{"formula": "Sc4TiTaC5", "sg": "C2", "xc": "r²SCAN", "cell volume V (44 atoms) [Å³]": 583.4}
{"formula": "Rb2AgTaS4", "sg": "Fddd", "xc": "r2SCAN+rVV10", "cell volume V (Z = 8) [Å³]": 1855}
{"formula": "Hf4AgCu", "sg": "C2/m", "xc": "PET-MAD-S 1.6 (machine-learned potential)", "cell volume V (12 atoms) [Å³]": 233.5}
{"formula": "rock-salt lead(II) selenide", "xc": "SCAN", "cell volume V [Å³]": 232.6, "number of formula units Z": 4}
{"formula": "Al₆N₄PAs", "sg": "P3m1, trigonal", "xc": "r²SCAN", "cell volume V [Å³]": 162.4, "number of atoms in the cell": 12, "volume per atom [Å³]": 13.54}
{"formula": "LiAuP₂", "sg": "C2/m, monoclinic", "xc": "r²SCAN", "cell volume V [Å³]": 153.4, "number of atoms in the cell": 8}
{"formula": "RbNaNpCl5", "sg": "C2/c", "xc": "r2SCAN+U", "cell volume V [Å³]": 1100, "number of formula units Z": 4}
{"formula": "BaSrHfNbO₆", "sg": "Pmmm, orthorhombic", "xc": "vdW-DF2", "cell volume V (Z = 1) [Å³]": 148.7, "volume per atom [Å³]": 14.87}
{"formula": "GaB₃N₄", "sg": "P4̄3m, cubic", "xc": "HSE", "cell volume V (Z = 1) [Å³]": 56.72}
{"formula": "ZrGeSiN4", "sg": "Cm", "xc": "optB88-vdW", "cell volume V [Å³]": 320.4, "number of formula units Z": 4, "volume per atom [Å³]": 11.44}
{"formula": "Cs₂Sn₂Br₃I₃", "sg": "Cmmm, orthorhombic", "xc": "r²SCAN", "cell volume V (20 atoms) [Å³]": 879.3}
{"formula": "LiCr(SeO₃)₂", "sg": "P3, trigonal", "xc": "r2SCAN+U", "cell volume V [Å³]": 129.6, "number of formula units Z": 1}
{"formula": "NaAlSiO4", "sg": "P21/c", "xc": "r2SCAN+rVV10", "cell volume V (56 atoms) [Å³]": 764.4}
{"formula": "CaSnTe2", "sg": "C2/c", "xc": "r2SCAN+rVV10", "cell volume V (32 atoms) [Å³]": 1030}
{"formula": "Ca₂ScRhO₆", "sg": "P2₁/c, monoclinic", "xc": "r²SCAN", "cell volume V (Z = 2) [Å³]": 235.4}
{"formula": "Cd3SSe2", "sg": "P31m", "xc": "HSE", "cell volume V [Å³]": 333.5, "number of atoms in the cell": 12}
{"formula": "NaAlHf₂O₆", "sg": "R3, rhombohedral", "xc": "GGA-PBEsol", "cell volume V (hexagonal axes, 30 atoms) [Å³]": 343.6}
{"formula": "Hg₄TeSO₈", "sg": "P2, monoclinic", "xc": "r2SCAN+D3(BJ)", "cell volume V [Å³]": 249.8, "number of formula units Z": 1}
{"formula": "ZrTiNi₂Si₂", "sg": "P4̄m2, tetragonal", "xc": "N12", "cell volume V [Å³]": 88.74, "number of formula units Z": 1}
{"formula": "Pb₂GaVO₆", "sg": "P4/mmm, tetragonal", "xc": "GGA-PBE", "cell volume V (Z = 1) [Å³]": 121.3}
{"formula": "Cd₄S₃Se", "sg": "Pmm2, orthorhombic", "xc": "Stillinger-Weber (force field)", "cell volume V [Å³]": 204.2, "number of formula units Z": 1, "volume per atom [Å³]": 25.52}
{"formula": "1T-hafnium disulphide", "sg": "P3̄m1, trigonal", "xc": "r2SCAN+D3(BJ)", "cell volume V [Å³]": 66.54, "number of formula units Z": 1}
{"formula": "Rb₂TeSe₄", "sg": "C2/m, monoclinic", "xc": "r2SCAN+rVV10", "cell volume V [Å³]": 446.0, "number of atoms in the cell": 14}
{"formula": "PtPd2Cu6", "sg": "C2/m", "xc": "r²SCAN", "cell volume V (18 atoms) [Å³]": 229.7}
{"formula": "germanium(II) oxide (GeO)", "sg": "Pca2₁, orthorhombic", "xc": "vdW-DF3-opt2", "cell volume V [Å³]": 130.4, "number of formula units Z": 4}
{"formula": "Sr₂CaPd₃Si₆", "sg": "C2/m, monoclinic", "xc": "SevenNet-0 (machine-learned potential)", "cell volume V (Z = 2) [Å³]": 489.0}
{"formula": "Pt3AuZn4", "sg": "P4/mmm", "xc": "r2SCAN+SOC", "cell volume V [Å³]": 116.0, "number of formula units Z": 1}
{"formula": "CaGa2SiN4", "sg": "I-42m", "xc": "SevenNet-l3i5 (machine-learned potential)", "cell volume V [Å³]": 193.7, "number of formula units Z": 2}
{"formula": "Y2PdZnO6", "sg": "R-3", "xc": "HSE", "cell volume V (hexagonal axes, Z = 3) [Å³]": 351.4, "volume per atom [Å³]": 11.71}
{"formula": "Hg2CdTe3", "sg": "Imm2", "xc": "r²SCAN", "cell volume V [Å³]": 425.0, "number of formula units Z": 2}
{"formula": "V₂Mn₃CoPb₂", "sg": "R3m, rhombohedral", "xc": "r²SCAN", "cell volume V (hexagonal axes, 24 atoms) [Å³]": 331.3, "volume per atom [Å³]": 13.80}
{"formula": "Ca₄Hf₃O₁₀", "sg": "I4/mmm, tetragonal", "xc": "HSE", "cell volume V (Z = 2) [Å³]": 465.2}